Simulation summary

Within r²SCAN, Li3IO4 (space group Pmn2_1) is found to have an E above hull of 121 meV atom⁻¹, a cohesive energy Ec of 3.59 eV atom⁻¹, a mass per unit volume of 3.56 g/cc and a spin-orbit-corrected formation energy per atom of -1.413 eV atom⁻¹. Within r2SCAN+rVV10, ZrAt2 (space group P2_1/m) is found to have an E above hull of 0.0 meV atom⁻¹, a mass per unit volume of 8.14 g/cc and a spin-orbit-corrected formation energy per atom of -0.622 eV atom⁻¹. Within r2SCAN+rVV10, PaHTeS (space group R3m) is found to have an E above hull of 0.0 meV atom⁻¹, a cohesive energy Ec of 4.88 eV atom⁻¹, a mass per unit volume of 7.28 g/cc and a spin-orbit-corrected formation energy per atom of -1.214 eV atom⁻¹. CuMnWO6 (space group P4_2nm) was studied in r2SCAN+U, where its E above hull equals 56 meV atom⁻¹ and its mass per unit volume equals 7.15 g/cc. CsSr2TaO5 (space group Immm) was studied in r²SCAN, where its E above hull equals 7 meV atom⁻¹, its cohesive energy Ec equals 5.92 eV atom⁻¹, its mass per unit volume equals 6.37 g/cc and its spin-orbit-corrected formation energy per atom equals -2.977 eV atom⁻¹. Cs3BiPa2O9 (space group P-3m1) was studied in r²SCAN, where its E above hull equals 18 meV atom⁻¹, its cohesive energy Ec equals 5.44 eV atom⁻¹, its mass per unit volume equals 7.98 g/cc and its spin-orbit-corrected formation energy per atom equals -2.581 eV atom⁻¹. KFeScS3 (space group P2_1/m) was studied in r²SCAN, where its E above hull equals 11 meV atom⁻¹, its cohesive energy Ec equals 4.61 eV atom⁻¹ and its mass per unit volume equals 2.81 g/cc. defect stannite ZnIn2Se4 was studied in r2SCAN+rVV10, where its E above hull equals 0.0 meV atom⁻¹, its cohesive energy Ec equals 3.28 eV atom⁻¹ and its mass per unit volume equals 5.39 g/cc. As measured, ZnIn2Se4 (tetragonal, I-4) has a density of 5.36 g/cm³ (directly measured, not X-ray). KCr(CO3)(PO4) (space group P2_1) was studied in r2SCAN+U, where its E above hull equals 51 meV atom⁻¹ and its mass per unit volume equals 2.85 g/cc. C24H18N4O6PdS2 (space group P-1) was studied in r2SCAN+rVV10, where its E above hull equals 277 meV atom⁻¹, its cohesive energy Ec equals 5.15 eV atom⁻¹ and its mass per unit volume equals 1.77 g/cc. Within r2SCAN+U, Sr3Mn2VO9 (space group P2/c) is found to have an E above hull of 48 meV atom⁻¹ and a mass per unit volume of 5.50 g/cc. Ga2TiF8 (space group C2/m) was studied in r²SCAN, where its E above hull equals 58 meV atom⁻¹, its cohesive energy Ec equals 4.61 eV atom⁻¹ and its mass per unit volume equals 3.86 g/cc.